Calculated properties

- rhombohedral BTO: rigid-ion Morse (force field) (remark: doubtful) cell volume V (hexagonal axes) 192.4 Å³, number of formula units Z 3
- trigonal V2WOs2Si (P-3m1, no. 164): r²SCAN cell volume V (6 atoms) 80.82 Å³
- GeSiO4 (Cmmm): PET-MAD-S 1.6+D3(BJ) (machine-learned potential) cell volume V 101.7 Å³, number of formula units Z 2, volume per atom 8.473 Å³
- trigonal B3AlIn2N6 (P31m, no. 157): SevenNet-l3i5 (machine-learned potential) cell volume V (12 atoms) 119.6 Å³
- cubic Li2IrGa (F-43m, no. 216): optB88-vdW cell volume V 217.8 Å³, number of atoms in the cell 16
- Cd2AsBr (R3m): PBEsol cell volume V (hexagonal axes, Z = 3) 362.4 Å³, volume per atom 30.20 Å³
- TaW3Se8 (P-6m2): GFN1-xTB (tight binding) cell volume V (12 atoms) 224.5 Å³
- tetragonal MgTi2Sn (P4/mmm, no. 123): r²SCAN cell volume V 74.59 Å³, number of atoms in the cell 4
- tetragonal RuRh3 (I4/mmm, no. 139): optPBE-vdW cell volume V (Z = 2) 112.8 Å³, volume per atom 14.10 Å³
- tetragonal CsAgF2 (P4/mmm, no. 123): PET-OMat-S (machine-learned potential) cell volume V (Z = 1) 90.22 Å³
- NaCl-type rubidium hydride: PET-MAD-S 1.6+D3(BJ) (machine-learned potential) cell volume V 207.6 Å³, number of atoms in the cell 8
- Ti12In2TlSn (P-6m2): PBEsol cell volume V 279.4 Å³, number of formula units Z 1, volume per atom 17.46 Å³